compound	space group	functional	mean interband ε2 from 800 to 2500 nm
Pd6CuAs	I4/mmm	r2SCAN	40
Ti3Mo2Zn	Cmmm	r2SCAN	47
W-Mo compound W$_3$Mo$_5$	Pmm2	r2SCAN	21
La6CoRh	R-3	r2SCAN	42